Sr₄Al₆O₁₂(SO₄) (I4̄3m, no. 217) by r²SCAN -> electron effective mass 0.48 electron masses